DFT results

Formula, Space group, System, Method, Remark, Result
hexagonal Sr3SbBO3, P63/mmc, "Li_Sr, site 4f at 1/3 2/3 0.61", r2SCAN with HSE06 band edges, further charges may be stable, "PL FWHM (300 K, electron capture, initial charge 0) 0.38 eV"
Y2TeSe2, Immm, Se vacancy, r2SCAN+rVV10 with HSE06 band edges, further charges may be stable, emission linewidth at room temperature for hole capture by the +1 charge state 0.45 eV
monoclinic Cd3Se2S, Cc, "S_Cd, site 4a at 0.02 0.42 0.01", r2SCAN+rVV10 with HSE06 band edges, -, "PL FWHM (300 K, electron capture, initial charge +1) 0.40 eV"
triclinic Sn2CaF6, P-1, "In_Sn, site 2i at 0.49 0.24 0.13", r2SCAN+rVV10 with HSE06 band edges, -, "PL FWHM (300 K, electron capture, initial charge 0) 0.64 eV"
ZnCaSi2O6 clinopyroxene, -, Vac_Ca, r2SCAN with HSE06 band edges, further charges may be stable, "PL FWHM (300 K, electron capture, initial charge -1) 0.84 eV"
tetragonal lanthanum niobate, -, Cl_O, r2SCAN with HSE06 band edges, further charges may be stable, emission linewidth at room temperature for hole capture by the 0 charge state 0.66 eV
α-PbO2-type germanium dioxide, Pbcn, N_O, r2SCAN with HSE06 band edges, -, emission linewidth at room temperature for hole capture by the -1 charge state 0.68 eV
wurtzite-stannite MgCu2SiSe4, -, Vac_Si, HSE06, further charges may be stable, emission linewidth at room temperature for hole capture by the -2 charge state 0.23 eV
monoclinic gallium vanadate (GaVO4), C2/m, "Cl_O, site 4i at 0.14 0 1.0", r2SCAN with HSE06 band edges, further charges may be stable, emission linewidth at room temperature for hole capture by the 0 charge state 0.52 eV
trigonal lithium niobate, -, In_Li, DD-RSH-CAM, further charges may be stable, emission linewidth at room temperature for hole capture by the +1 charge state 0.66 eV
perovskite CaZrS3, Pnma, Ni on Zr's site, r2SCAN with HSE06 band edges, further charges may be stable, "PL FWHM (300 K, electron capture, initial charge -1) 0.38 eV"
minrecordite (CaZnC2O6), -, Li_Zn, r2SCAN with HSE06 band edges, further charges may be stable, "PL FWHM (300 K, electron capture, initial charge 0) 0.81 eV"
O1-NiO2, P-3m1, O vacancy, r2SCAN+rVV10 with HSE06 band edges, -, emission linewidth at room temperature for hole capture by the -1 charge state 0.27 eV
monoclinic TiSi2O6, C2/c, Al_Si, r2SCAN with HSE06 band edges, further charges may be stable, "PL FWHM (300 K, electron capture, initial charge 0) 0.79 eV"
tetragonal BeHgS2, I-42d, S_i, r2SCAN with HSE06 band edges, -, "PL FWHM (300 K, electron capture, initial charge +1) 0.38 eV"
α-silicon nitride, P31c, Zn_i, HSE06, -, "PL FWHM (300 K, electron capture, initial charge +2) 0.67 eV"